We ran BEEF-vdW on AsNpTe (space group P4/nmm) (remark: other calculations of this phase find no net moment) and found that its magnetic moment per formula unit is 3.64 μB.
We ran r2SCAN on IrOs2Te6 (space group Pbca) and found that its net magnetic moment is 0.00 μB per formula unit.